DFT results

Within MACE-MPA-0 (machine-learned potential), Ni2Cu3Al3 in P-6m2, no. 187 is found to have a unit cell volume of 105.9 Å³ and a number of atoms in the cell of 8. MnNi9Ga2 in P4/mmm, no. 123 was studied in DFT (PBE), where its unit cell volume equals 136.0 Å³ and its number of formula units Z equals 1.